At the PBE level, barium uranium nitride (BaUN2) (space group P6_3/mmc) shows a density ρ of 9.37 g/cm³, a cohesive energy per atom of 5.72 eV/atom and a total DOS at the Fermi energy of 1.32 per eV per atom. According to PBE, zinc hafnium nitride (ZnHfN2) (space group P3m1) has a density ρ of 9.17 g/cm³ and a cohesive energy per atom of 5.45 eV/atom. According to r2SCAN+rVV10, Cu2IrO3 (space group C2/m) has a density ρ of 8.74 g/cm³, a ΔE vs. competing phases of 126 meV/atom, a cohesive energy per atom of 4.72 eV/atom and a total DOS at the Fermi energy of 0.30 per eV per atom. According to vdW-DF-cx, Sc2OSI2 (space group P21/m) has a density ρ of 4.26 g/cm³ and a ΔE vs. competing phases of 55 meV/atom. At the PBE level, cesium indium tin sulfide (CsInSn2S6) (space group P-31m) shows a density ρ of 3.54 g/cm³, a ΔE vs. competing phases of -25 meV/atom and a cohesive energy per atom of 3.43 eV/atom. Experimentally, CsInSn2S6 (trigonal) has a density of 3.681 g/cm³ (calculated from X-ray cell). At the r2SCAN+D4 level, Se4O8 (space group I-4) shows a density ρ of 2.99 g/cm³ and a ΔE vs. competing phases of 90 meV/atom. Experimentally, Se4O8 (downeyite, P42/mbc) has a density of 4.161 g/cm³ (X-ray). According to r²SCAN, lithium scandium titanium oxide (LiScTiO4) (space group P4_122) has a density ρ of 3.45 g/cm³ and a cohesive energy per atom of 6.38 eV/atom. At the r²SCAN level, thorium hafnium oxide (ThHf3O8) (space group P-42m) shows a density ρ of 10.21 g/cm³, a ΔE vs. competing phases of 100 meV/atom and a cohesive energy per atom of 7.78 eV/atom. At the r2SCAN+U level, calcium lutetium cobalt oxide (CaLu4CoO8) (space group Pmc2_1) shows a density ρ of 8.76 g/cm³ and a ΔE vs. competing phases of 91 meV/atom. At the r2SCAN+rVV10 level, NaCdPO4 (space group Fdd2) shows a density ρ of 3.02 g/cm³, a ΔE vs. competing phases of 342 meV/atom and a cohesive energy per atom of 4.39 eV/atom. According to r²SCAN, NbSiAs (space group P4/nmm) has a density ρ of 6.69 g/cm³, a cohesive energy per atom of 5.30 eV/atom and a total DOS at the Fermi energy of 0.177 per eV per atom. At the r2SCAN+U level, KPdVF6 (space group R3) shows a density ρ of 3.79 g/cm³ and a ΔE vs. competing phases of 98 meV/atom. According to r²SCAN, K2NbO3(OH) (space group P2/c) has a density ρ of 3.65 g/cm³ and a cohesive energy per atom of 5.00 eV/atom. At the r²SCAN level, magnesium indium sulfide (MgIn2S4) (space group Imma) shows a density ρ of 4.07 g/cm³, a ΔE vs. competing phases of -16 meV/atom and a cohesive energy per atom of 3.66 eV/atom. Experimentally, MgIn2S4 (spinel, Fd-3m) has a density of 4.132 g/cm³ (X-ray density). According to r2SCAN+rVV10, Na2PdO3 (space group C2/m) has a density ρ of 5.10 g/cm³, a ΔE vs. competing phases of -189 meV/atom and a cohesive energy per atom of 3.83 eV/atom. Experiment gives Na2PdO3 (hexagonal, α-NaFeO2 type, R-3m) a density of 4.92 g/cm³ (X-ray density, X-ray diffraction). According to r2SCAN+U, lead manganese oxide (PbMn2O4) (space group Ama2) has a density ρ of 7.19 g/cm³ and a ΔE vs. competing phases of 64 meV/atom. According to r2SCAN+rVV10, MgSiF6 (space group R-3) has a density ρ of 2.88 g/cm³ and a cohesive energy per atom of 5.04 eV/atom. According to r2SCAN+U, cesium vanadium fluoride (CsVF3) (space group P6_3/mmc) has a density ρ of 4.77 g/cm³. According to r2SCAN+rVV10, TlCoMn3O8 (space group R3m) has a density ρ of 5.07 g/cm³, a ΔE vs. competing phases of 58 meV/atom and a cohesive energy per atom of 4.90 eV/atom. According to r2SCAN+rVV10, PbGe2Se2S (space group Cc) has a density ρ of 6.06 g/cm³ and a cohesive energy per atom of 3.65 eV/atom. At the r2SCAN+rVV10 level, YZnAsO (space group P4/nmm) shows a density ρ of 6.00 g/cm³, a ΔE vs. competing phases of -41 meV/atom and a cohesive energy per atom of 5.05 eV/atom. According to r²SCAN, HfCo6Be6 intermetallic (space group Immm) has a density ρ of 7.07 g/cm³, a ΔE vs. competing phases of 125 meV/atom, a cohesive energy per atom of 4.52 eV/atom and a total DOS at the Fermi energy of 0.47 per eV per atom. At the r2SCAN+rVV10 level, NaSrPo3 (space group Cmcm) shows a density ρ of 7.02 g/cm³, a ΔE vs. competing phases of 91 meV/atom, a cohesive energy per atom of 3.00 eV/atom and a total DOS at the Fermi energy of 0.15 per eV per atom. According to r2SCAN+rVV10, cesium titanium sulfide (Cs2TiS3) (space group Cmcm) has a density ρ of 3.70 g/cm³, a ΔE vs. competing phases of -78 meV/atom and a cohesive energy per atom of 4.28 eV/atom. According to r²SCAN, nickel iridium phosphide (NiIr5P) (space group P4/mmm) has a density ρ of 17.84 g/cm³, a cohesive energy per atom of 6.24 eV/atom and a total DOS at the Fermi energy of 0.828 per eV per atom. According to r²SCAN, AuInPb intermetallic (space group P4_2/mmc) has a density ρ of 10.96 g/cm³, a ΔE vs. competing phases of 40 meV/atom, a cohesive energy per atom of 3.04 eV/atom and a total DOS at the Fermi energy of 0.40 per eV per atom. At the r²SCAN level, thorium silicide (Th4Si3) (space group I-43d) shows a density ρ of 9.13 g/cm³, a ΔE vs. competing phases of 42 meV/atom, a cohesive energy per atom of 6.05 eV/atom and a total DOS at the Fermi energy of 0.70 per eV per atom. According to r2SCAN+rVV10, silver copper sulfide (AgCu3S5) (space group R3m) has a density ρ of 4.50 g/cm³, a ΔE vs. competing phases of 150 meV/atom, a cohesive energy per atom of 3.51 eV/atom and a total DOS at the Fermi energy of 0.44 per eV per atom. According to r²SCAN, V3B3C (space group Cmcm) has a density ρ of 5.52 g/cm³, a ΔE vs. competing phases of 16 meV/atom, a cohesive energy per atom of 6.51 eV/atom and a total DOS at the Fermi energy of 0.37 per eV per atom. At the PBE level, Hf5CuAu4 (space group P4/n) shows a density ρ of 15.09 g/cm³, a cohesive energy per atom of 5.24 eV/atom and a total DOS at the Fermi energy of 0.51 per eV per atom. According to r2SCAN+rVV10, MgAu2O4 (space group I41/a) has a density ρ of 9.83 g/cm³, a ΔE vs. competing phases of -23 meV/atom and a cohesive energy per atom of 3.99 eV/atom. According to r²SCAN, Dy2Pt4Ga3 intermetallic (space group R-3m) has a density ρ of 13.43 g/cm³, a ΔE vs. competing phases of 179 meV/atom and a total DOS at the Fermi energy of 0.30 per eV per atom.